Q: What does MS1 give for Rb2HfIBr5 [I4mm]?
A: The cell volume is 687.4 Å³, the number of atoms in the cell is 18 and the volume per atom is 38.19 Å³.

Q: What does HSE06 give for Mg12SeS22 [P3]?
A: The cell volume (Z = 1) is 676.2 Å³.

Q: What does PET-MAD-S 1.6 (machine-learned potential) give for PtPd [Imma]?
A: The cell volume is 242.0 Å³, the number of formula units Z is 8 and the volume per atom is 15.13 Å³.

Q: What does MACE-MPA-0 (machine-learned potential) give for WMoAl2 [Pm]?
A: The cell volume (4 atoms) is 60.46 Å³.

Q: What does r2SCAN give for Mg2ZnO3 [P-3m1]?
A: The cell volume is 56.61 Å³, the number of formula units Z is 1 and the volume per atom is 9.436 Å³.

Q: What does r2SCAN give for Sr4GeSI2 [P2/m]?
A: The cell volume (8 atoms) is 285.1 Å³ and the volume per atom is 35.63 Å³.

Q: What does r2SCAN give for CsYIn2I2Br4 [P1]?
A: The cell volume (10 atoms) is 410.4 Å³.

Task: estimate the EAM (force field) result for AgAl4 [R-3m].
Answer: cell volume (hexagonal axes) 249.4 Å³, number of atoms in the cell 15 and volume per atom 16.63 Å³

Task: estimate the r2SCAN result for PbHg3Ti4O12 [Im-3].
Answer: cell volume 462.4 Å³ and number of atoms in the cell 40

Q: What does PET-OMat-S (machine-learned potential) give for AgTlSe [Pnma]?
A: The cell volume (Z = 4) is 303.9 Å³.

Q: What does optB86b-vdW give for InSnCl3 [R-3]?
A: The cell volume (hexagonal axes, Z = 6) is 912.6 Å³.

Task: estimate the r2SCAN+rVV10 result for GeSO4 [Pnma].
Answer: cell volume (Z = 4) 315.1 Å³

Task: estimate the PBEsol result for KLuO2 [P6_3/mmc].
Answer: cell volume 120.4 Å³ and number of atoms in the cell 8

Q: What does HSE06+D3(BJ) give for C4S6 [P2_1/c]?
A: The cell volume (20 atoms) is 373.8 Å³.

Task: estimate the PBEsol result for GaAs (gallium monoarsenide).
Answer: cell volume (Z = 4) 181.4 Å³

Task: estimate the r2SCAN+rVV10 result for CaMgCd2S4 [Pc].
Answer: cell volume 410.2 Å³ and number of formula units Z 2

Task: estimate the r2SCAN result for VTaSiC3 [P3m1].
Answer: cell volume 71.87 Å³ and number of atoms in the cell 6

Task: estimate the r2SCAN result for Cu2CaSnSSe3 [Cm].
Answer: cell volume (Z = 2) 396.7 Å³

Task: estimate the PET-OMat-S (machine-learned potential) result for SnO2 [Pbca].
Answer: cell volume 316.5 Å³, number of formula units Z 8 and volume per atom 13.19 Å³

Q: What does PBE give for Cd5S4Te [R3m]?
A: The cell volume (hexagonal axes) is 852.0 Å³ and the number of atoms in the cell is 30.

Task: estimate the SevenNet-l3i5 (machine-learned potential) result for Sc2InN3 [I4/mmm].
Answer: cell volume 144.4 Å³ and number of formula units Z 2

Task: estimate the r2SCAN result for Ti6In2N [P4/mmm].
Answer: cell volume 147.3 Å³ and number of atoms in the cell 9

Task: estimate the r2SCAN result for C15 ScAl2 [Fd-3m].
Answer: cell volume (24 atoms) 431.9 Å³

Task: estimate the PBE result for Li3NbS4 [P-43m].
Answer: cell volume 226.5 Å³, number of atoms in the cell 8 and volume per atom 28.31 Å³

Q: What does r2SCAN give for BaTeS3 [Pnma]?
A: The cell volume is 582.2 Å³ and the number of formula units Z is 4.

Q: What does PET-OMat-S (machine-learned potential) give for Mg4Cu2AuGe [C2/m]?
A: The cell volume (16 atoms) is 271.1 Å³.

Task: estimate the PBE result for LaPbAlNbO6 [F-43m].
Answer: cell volume 493.0 Å³ and number of atoms in the cell 40

Task: estimate the PET-MAD-S 1.6 (machine-learned potential) result for WMo6 [Fmmm].
Answer: cell volume (Z = 4) 443.6 Å³

Q: What does r2SCAN+rVV10 give for Cs2NaZrCl6 [Fm-3m]?
A: The cell volume (Z = 4) is 1157 Å³.

Q: What does r2SCAN give for MoO2F [Imma]?
A: The cell volume is 228.5 Å³ and the number of formula units Z is 4.

Q: What does revTPSS give for chalcopyrite silver gallium ditelluride?
A: The cell volume is 487.5 Å³ and the number of formula units Z is 4.

Task: estimate the r2SCAN+U result for Ba2MnIrO6 [Fm-3m].
Answer: cell volume (Z = 4) 543.6 Å³ and volume per atom 13.59 Å³